Calculated properties

Compound; Space group; Case; Theory; Mean atomic volume [Å³ per atom]
CoFe5MnGe; P2/m; under biaxial strain of +2% in the (100) plane; r²SCAN; 12.3